{"formula": "Pm-3m BaZrO3(110) on Fm-3m NiSi2(110)", "xc": "r²SCAN+rVV10", "remark": "it rests on a soft mode; an idealized interface; this method failed its lab check", "relaxed-ion A/C of the interface [m²/F]": 1.2, "static EOT adder with relaxed ions [angstrom]": 0.4}
{"formula": "AlN(10-10) [P63mc]/W(100) [Im-3m] junction", "xc": "r²SCAN+rVV10", "remark": "an idealized interface; this method failed its lab check", "relaxed-ion A/C of the interface [m²/F]": -1.3, "static EOT adder with relaxed ions [angstrom]": -0.5}
{"formula": "LaAlO3(110) [Pm-3m] (distorted by relaxation)/IrO2(100) [P42/mnm] junction", "xc": "r²SCAN+rVV10", "remark": "an idealized interface; this method failed its lab check", "relaxed-ion A/C of the interface [m²/F]": 1.7, "static EOT adder with relaxed ions [angstrom]": 0.6}